First-principles data

formula & symmetry & functional & remark & result \\
\hline
tetragonal BaLa$_{2}$Se$_{4}$ & #122 & r2SCAN+rVV10 shifted to the HSE06 gap & - & calculated excess of the optical onset over the energy gap 0.22 eV; threshold energy for direct absorption of 10 per micrometer 3.09 eV; direct absorption coefficient at 589 nm 0.00 per μm; η$_{max}$ of an ideal 0.5 μm thick solar cell (direct transitions only) 7.3 % \\
monoclinic FePdCl$_{6}$ & #15 & r2SCAN+U+rVV10 shifted to the HSE06 gap & - & calculated excess of the optical onset over the energy gap 0.04 eV; threshold energy for direct absorption of 10 per micrometer 2.90 eV; direct absorption coefficient at 589 nm 1.6 per μm; η$_{max}$ of an ideal 0.5 μm thick solar cell (direct transitions only) 18.4 % \\
tetragonal ThMnPN & #129 & r2SCAN shifted to the HSE06 gap & - & calculated excess of the optical onset over the energy gap 0.23 eV; threshold energy for direct absorption of 10 per micrometer 2.29 eV; direct absorption coefficient at 589 nm 8.0 per μm; η$_{max}$ of an ideal 0.5 μm thick solar cell (direct transitions only) 23.7 % \\
rhombohedral Ca$_{2}$PbUS$_{6}$ & #146 & r2SCAN shifted to the HSE06 gap + spin-orbit coupling & - & calculated excess of the optical onset over the energy gap 0.10 eV; threshold energy for direct absorption of 10 per micrometer 2.14 eV; direct absorption coefficient at 589 nm 8.7 per μm; η$_{max}$ of an ideal 0.5 μm thick solar cell (direct transitions only) 28.9 % \\
triclinic CaPuO$_{2}$(SeO$_{3}$)$_{2}$ & #2 & r2SCAN shifted to the HSE06 gap & - & calculated excess of the optical onset over the energy gap 0.09 eV; threshold energy for direct absorption of 10 per micrometer 3.79 eV; direct absorption coefficient at 589 nm 0.00 per μm; η$_{max}$ of an ideal 0.5 μm thick solar cell (direct transitions only) 9.8 % \\
Tl2HoYSe4 & P2/m & r2SCAN+rVV10 shifted to the HSE06 gap & 4f levels left out & calculated excess of the optical onset over the energy gap 1.26 eV; threshold energy for direct absorption of 10 per micrometer 3.47 eV; direct absorption coefficient at 589 nm 0.00 per μm; η$_{max}$ of an ideal 0.5 μm thick solar cell (direct transitions only) 3.0 % \\
monoclinic Tl$_{2}$Np$_{2}$ZrSe$_{6}$ & #12 & r2SCAN+rVV10 shifted to the HSE06 gap & - & calculated excess of the optical onset over the energy gap 0.54 eV; threshold energy for direct absorption of 10 per micrometer 1.71 eV; direct absorption coefficient at 589 nm 32 per μm; η$_{max}$ of an ideal 0.5 μm thick solar cell (direct transitions only) 17.6 % \\
triclinic NbW$_{3}$(PO$_{4}$)$_{6}$ & #1 & r2SCAN+U shifted to the HSE06 gap & - & calculated excess of the optical onset over the energy gap 0.11 eV; threshold energy for direct absorption of 10 per micrometer 3.76 eV; direct absorption coefficient at 589 nm 1.8 per μm; η$_{max}$ of an ideal 0.5 μm thick solar cell (direct transitions only) 8.9 % \\
triclinic C$_{11}$H$_{15}$ClN$_{4}$O$_{2}$ & #2 & r2SCAN+rVV10 shifted to the HSE06 gap & - & calculated excess of the optical onset over the energy gap 0.01 eV; threshold energy for direct absorption of 10 per micrometer 3.17 eV; direct absorption coefficient at 589 nm 0.00 per μm; η$_{max}$ of an ideal 0.5 μm thick solar cell (direct transitions only) 3.2 % \\
tetragonal Cs$_{2}$PdBrCl$_{5}$ & #107 & r2SCAN+rVV10 shifted to the HSE06 gap & - & calculated excess of the optical onset over the energy gap 0.59 eV; threshold energy for direct absorption of 10 per micrometer 2.81 eV; direct absorption coefficient at 589 nm 0.00 per μm; η$_{max}$ of an ideal 0.5 μm thick solar cell (direct transitions only) 9.4 % \\
monoclinic BiSe$_{2}$ & #12 & r2SCAN+rVV10 shifted to the HSE06 gap & - & calculated excess of the optical onset over the energy gap 0.15 eV; threshold energy for direct absorption of 10 per micrometer 2.13 eV; direct absorption coefficient at 589 nm 9.1 per μm; η$_{max}$ of an ideal 0.5 μm thick solar cell (direct transitions only) 27.8 % \\
Sr2PaScSb4 & P2/m & r2SCAN shifted to the HSE06 gap + spin-orbit coupling & - & calculated excess of the optical onset over the energy gap 0.35 eV; threshold energy for direct absorption of 10 per micrometer 1.10 eV; direct absorption coefficient at 589 nm 45 per μm; η$_{max}$ of an ideal 0.5 μm thick solar cell (direct transitions only) 5.3 % \\
rhombohedral K$_{4}$Sm$_{3}$NpS$_{8}$ & #166 & r2SCAN+rVV10 shifted to the HSE06 gap & 4f levels left out & calculated excess of the optical onset over the energy gap 0.05 eV; threshold energy for direct absorption of 10 per micrometer 3.18 eV; direct absorption coefficient at 589 nm 3.5 per μm; η$_{max}$ of an ideal 0.5 μm thick solar cell (direct transitions only) 24.3 % \\
orthorhombic PdPtS$_{2}$ & #53 & r2SCAN shifted to the HSE06 gap & - & calculated excess of the optical onset over the energy gap 0.17 eV; threshold energy for direct absorption of 10 per micrometer 2.25 eV; direct absorption coefficient at 589 nm 2.6 per μm; η$_{max}$ of an ideal 0.5 μm thick solar cell (direct transitions only) 26.7 % \\
KNiNpS3 & Cmcm & r2SCAN shifted to the HSE06 gap & - & calculated excess of the optical onset over the energy gap 0.14 eV; threshold energy for direct absorption of 10 per micrometer 2.03 eV; η$_{max}$ of an ideal 0.5 μm thick solar cell (direct transitions only) 21.5 % \\
triclinic CsAg$_{2}$(SeO$_{3}$)$_{2}$ & #2 & r2SCAN shifted to the HSE06 gap & - & calculated excess of the optical onset over the energy gap 0.00 eV; threshold energy for direct absorption of 10 per micrometer 0.80 eV; direct absorption coefficient at 589 nm 4.2 per μm; η$_{max}$ of an ideal 0.5 μm thick solar cell (direct transitions only) 25.4 % \\
tetragonal Ba$_{2}$PoO$_{4}$ & #139 & r2SCAN shifted to the HSE06 gap & - & calculated excess of the optical onset over the energy gap 0.00 eV; direct absorption coefficient at 589 nm 9.4 per μm; η$_{max}$ of an ideal 0.5 μm thick solar cell (direct transitions only) 30.1 % \\
Ge & P43212 & r2SCAN shifted to the HSE06 gap & - & calculated excess of the optical onset over the energy gap 0.05 eV; threshold energy for direct absorption of 10 per micrometer 1.55 eV; direct absorption coefficient at 589 nm 43 per μm; η$_{max}$ of an ideal 0.5 μm thick solar cell (direct transitions only) 29.0 % \\
monoclinic Ca$_{3}$SbP & #12 & r2SCAN+rVV10 shifted to the HSE06 gap & - & calculated excess of the optical onset over the energy gap 0.86 eV; threshold energy for direct absorption of 10 per micrometer 2.44 eV; direct absorption coefficient at 589 nm 0.84 per μm; η$_{max}$ of an ideal 0.5 μm thick solar cell (direct transitions only) 10.9 % \\
orthorhombic Zr$_{6}$O$_{11}$ & #25 & r2SCAN shifted to the HSE06 gap & - & calculated excess of the optical onset over the energy gap 0.51 eV; threshold energy for direct absorption of 10 per micrometer 2.08 eV; direct absorption coefficient at 589 nm 11 per μm; η$_{max}$ of an ideal 0.5 μm thick solar cell (direct transitions only) 18.2 % \\
KLiSiAs2 & C2/m & r2SCAN shifted to the HSE06 gap & - & calculated excess of the optical onset over the energy gap 0.30 eV; threshold energy for direct absorption of 10 per micrometer 2.64 eV; direct absorption coefficient at 589 nm 2.8 per μm; η$_{max}$ of an ideal 0.5 μm thick solar cell (direct transitions only) 13.2 % \\
hexagonal ScInS$_{2}$ & #194 & r2SCAN shifted to the HSE06 gap & - & calculated excess of the optical onset over the energy gap 1.60 eV; threshold energy for direct absorption of 10 per micrometer 2.68 eV; direct absorption coefficient at 589 nm 0.00 per μm; η$_{max}$ of an ideal 0.5 μm thick solar cell (direct transitions only) 3.4 % \\
tetragonal BaNd$_{2}$MnS$_{5}$ & #140 & r2SCAN shifted to the HSE06 gap & 4f levels left out & calculated excess of the optical onset over the energy gap 0.35 eV; threshold energy for direct absorption of 10 per micrometer 3.21 eV; direct absorption coefficient at 589 nm 0.00 per μm; η$_{max}$ of an ideal 0.5 μm thick solar cell (direct transitions only) 13.7 % \\
Na2BiAtO6 & P21/c & r2SCAN shifted to the HSE06 gap + spin-orbit coupling & - & calculated excess of the optical onset over the energy gap 0.76 eV; threshold energy for direct absorption of 10 per micrometer 1.78 eV; direct absorption coefficient at 589 nm 44 per μm; η$_{max}$ of an ideal 0.5 μm thick solar cell (direct transitions only) 12.2 % \\
Cs2SrCaAs2 & P-4m2 & r2SCAN+rVV10 shifted to the HSE06 gap & - & calculated excess of the optical onset over the energy gap 0.36 eV; threshold energy for direct absorption of 10 per micrometer 2.67 eV; direct absorption coefficient at 589 nm 0.00 per μm; η$_{max}$ of an ideal 0.5 μm thick solar cell (direct transitions only) 13.3 % \\
La6N3S4Br & Pnma & r2SCAN shifted to the HSE06 gap & - & calculated excess of the optical onset over the energy gap 0.52 eV; threshold energy for direct absorption of 10 per micrometer 3.50 eV; direct absorption coefficient at 589 nm 0.00 per μm; η$_{max}$ of an ideal 0.5 μm thick solar cell (direct transitions only) 7.0 % \\
monoclinic SbS$_{2}$ & #4 & r2SCAN+rVV10 shifted to the HSE06 gap & - & calculated excess of the optical onset over the energy gap 0.13 eV; threshold energy for direct absorption of 10 per micrometer 2.24 eV; direct absorption coefficient at 589 nm 7.0 per μm; η$_{max}$ of an ideal 0.5 μm thick solar cell (direct transitions only) 23.8 % \\
Pb3Te2At2 & C2/m & r2SCAN+rVV10 shifted to the HSE06 gap & - & calculated excess of the optical onset over the energy gap 0.23 eV; threshold energy for direct absorption of 10 per micrometer 2.09 eV; direct absorption coefficient at 589 nm 11 per μm; η$_{max}$ of an ideal 0.5 μm thick solar cell (direct transitions only) 24.7 % \\
orthorhombic YPoI & #59 & r2SCAN+rVV10 shifted to the HSE06 gap & - & calculated excess of the optical onset over the energy gap 0.86 eV; threshold energy for direct absorption of 10 per micrometer 2.60 eV; direct absorption coefficient at 589 nm 0.049 per μm; η$_{max}$ of an ideal 0.5 μm thick solar cell (direct transitions only) 8.8 % \\
orthorhombic Ra$_{2}$PbSe$_{3}$ & #71 & r2SCAN shifted to the HSE06 gap + spin-orbit coupling & - & calculated excess of the optical onset over the energy gap 0.06 eV; threshold energy for direct absorption of 10 per micrometer 2.26 eV; direct absorption coefficient at 589 nm 0.00 per μm; η$_{max}$ of an ideal 0.5 μm thick solar cell (direct transitions only) 18.5 % \\
BiCuO2 & P63/mmc & r2SCAN shifted to the HSE06 gap + spin-orbit coupling & - & calculated excess of the optical onset over the energy gap 1.22 eV; threshold energy for direct absorption of 10 per micrometer 3.08 eV; direct absorption coefficient at 589 nm 0.00 per μm; η$_{max}$ of an ideal 0.5 μm thick solar cell (direct transitions only) 6.0 % \\
ZnGa2Te4 & I-42m & r2SCAN shifted to the HSE06 gap + spin-orbit coupling & - & calculated excess of the optical onset over the energy gap 0.26 eV; threshold energy for direct absorption of 10 per micrometer 2.26 eV; direct absorption coefficient at 589 nm 6.0 per μm; η$_{max}$ of an ideal 0.5 μm thick solar cell (direct transitions only) 25.0 % \\